Computed values

- Co2CuIn4 (#12), lattice fixed to that of Co2CuAl4: PBEsol+DMFT linear specific heat coefficient γ 19.635 mJ/(mol K²)
- CrNi3Se2S2 (#35): PBEsol+DMFT linear specific heat coefficient γ 32.256 mJ/(mol K²)
- (001)-oriented TiVO4 surface (#51), film thickness 9.4 Å: PBEsol+DMFT linear specific heat coefficient γ 107.64 mJ/(mol K²)
- VTaP2 (#26): PBEsol+DMFT linear specific heat coefficient γ 4.828 mJ/(mol K²)
- CsCoS2 (Immm), -3.6% uniaxial strain along [001]: PBEsol+DMFT linear specific heat coefficient γ 20.576 mJ/(mol K²)
- CaRu2BPb2 (#123): PBEsol+DMFT linear specific heat coefficient γ 5.832 mJ/(mol K²)
- PtNiGeSi (#25), at p = 7.5 GPa: PBEsol+DMFT linear specific heat coefficient γ 2.436 mJ/(mol K²)
- NiAs-type molybdenum mononitride (MoN) (#194): PBEsol+DMFT linear specific heat coefficient γ 2.426 mJ/(mol K²)